With r2SCAN, we obtain for tetragonal LaRhP (lanthanum rhodium phosphide) [I4₁md, #109] a Bader partial charge averaged over La sites of 1.61 e, a Bader partial charge averaged over Rh sites of -0.70 e and a Bader partial charge averaged over P sites of -0.91 e.
With r2SCAN+U+rVV10, we obtain for trigonal KMnSbI₆ [P312, #149] a Bader partial charge averaged over K sites of 0.83 e, a Bader partial charge averaged over Mn sites of 1.23 e, a Bader partial charge averaged over Sb sites of 1.09 e and a Bader partial charge averaged over I sites of -0.52 e.
Calculations on orthorhombic Rb₂GaB₅O₁₀·4H₂O [C222₁, #20] with r2SCAN yield a Bader partial charge averaged over Rb sites of 0.90 e, a Bader partial charge averaged over Ga sites of 2.01 e, a Bader partial charge averaged over H sites of 0.61 e, a Bader partial charge averaged over B sites of 2.43 e and a Bader partial charge averaged over O sites of -1.49 e.
With r2SCAN+rVV10, we obtain for monoclinic C₁₁H₉ClO₄ [P2₁, #4] a Bader partial charge averaged over C sites of 0.37 e, a Bader partial charge averaged over H sites of 0.08 e, a Bader partial charge averaged over O sites of -1.15 e and a Bader partial charge averaged over Cl sites of -0.24 e.
Calculations on monoclinic Co₂Ni₈Ge (cobalt nickel germanide) [C2/m, #12] with r2SCAN yield a Bader partial charge averaged over Co sites of 0.19 e, a Bader partial charge averaged over Ni sites of -0.07 e and a Bader partial charge averaged over Ge sites of 0.15 e.
With r2SCAN, we obtain for tetragonal Fr₃PdF₇ (francium palladium fluoride) [P4/mbm, #127] a Bader partial charge averaged over Fr sites of 0.95 e, a Bader partial charge averaged over Pd sites of 1.87 e and a Bader partial charge averaged over F sites of -0.67 e.
Calculations on cubic intermetallic Ta₁₅Ru [Pm3̄m, #221] with r2SCAN yield a Bader partial charge averaged over Ta sites of 0.09 e and a Bader partial charge averaged over Ru sites of -1.39 e.
With r2SCAN+rVV10, we obtain for BaAu2SiSe3S [P1] a Bader partial charge averaged over Ba sites of 1.54 e, a Bader partial charge averaged over Au sites of -0.01 e, a Bader partial charge averaged over Si sites of 2.29 e, a Bader partial charge averaged over Se sites of -0.91 e and a Bader partial charge averaged over S sites of -1.10 e.